Calculated properties

MS1 gives Be3Zn2CdSe3Te3 in P31m a cell volume (Z = 1) of 283.4 Å³ and a volume per atom of 23.61 Å³.

r2SCAN+rVV10 predicts that YAu2InSe5 in P-1 has a cell volume (Z = 6) of 1494 Å³.

SG4 gives Sc2RuIn in P4/mmm a cell volume of 75.70 Å³ and a number of atoms in the cell of 4.

PBEsol gives TiAuIn2 in P4/mmm a cell volume of 74.84 Å³ and a number of atoms in the cell of 4.

r²SCAN gives SrEuHf2O6 in Cmmm a cell volume of 273.6 Å³ and a number of formula units Z of 2.

r²SCAN predicts that BaTi2N3 in Immm has a cell volume of 160.3 Å³ and a number of atoms in the cell of 12.

PET-MAD-S 1.6 (machine-learned potential) predicts that Mg6Si2NF in Fm-3m has a cell volume (40 atoms) of 610.8 Å³ and a volume per atom of 15.27 Å³.

r²SCAN gives Li2Ba3 in R-3 a cell volume (hexagonal axes, 45 atoms) of 2271 Å³.